* rhombohedral AgRhS$_2$ (space group R3m, #160): DFT-r2SCAN hot-electron energy loss rate due to polar optical phonons 0.166 eV/ps, hot-electron mass 0.339 mₑ, dielectric factor 1/ε$_∞$ − 1/ε_0 in the Fröhlich cooling rate 0.0328